crystal & space group & method & result \\
\hline
AuK$_{5}$O$_{2}$Te & P4/mmm, no. 123 & OFR2 & volume of the conventional unit cell (9 atoms) 260.1 Å³ \\
Ta2Co3Cu & R-3m & PET-OMat-S (machine-learned potential) & unit cell volume (hexagonal axes, Z = 3) 231.9 Å³ \\
Na2MnTeO6 & P21/c & PBE & volume of the unit cell 216.2 Å³; number of formula units Z 2 \\
CaMgP2Se6 & R3 & rev-vdW-DF2 & unit cell volume (hexagonal axes) 758.7 Å³; number of atoms in the cell 30 \\
Bi$_{5}$Ga$_{4}$In & R3m, no. 160 & PET-OMat-S (machine-learned potential) & conventional cell volume (hexagonal axes) 1055 Å³; number of atoms in the cell 30 \\
Hf3Zr2Hg2C2N2 & R-3m & r2SCAN & cell volume (hexagonal axes) 490.1 Å³; number of atoms in the cell 33 \\
scandium orthoarsenate & Cmmm, no. 65 & LAK & cell volume 129.3 Å³; number of atoms in the cell 12; volume per atom 10.77 Å³ \\
Ag$_{2}$BiNi$_{2}$As$_{3}$O$_{12}$ & I4$_{1}$/acd, no. 142 & r2SCAN+U & cell volume 1946 Å³; number of formula units Z 8 \\
In$_{2}$N & P-4m2, no. 115 & r2SCAN & conventional cell volume 231.2 Å³; number of formula units Z 4 \\
Al$_{3}$MgB$_{3}$O$_{10}$ & P-1, no. 2 & r2SCAN & volume of the unit cell 535.2 Å³; number of atoms in the cell 68 \\
NaBTiO$_{4}$ & I-4, no. 82 & SCAN & unit cell volume (Z = 2) 174.9 Å³ \\
AgIn15Se16S8 & P1 & r2SCAN+rVV10 & unit cell volume (Z = 1) 1290 Å³ \\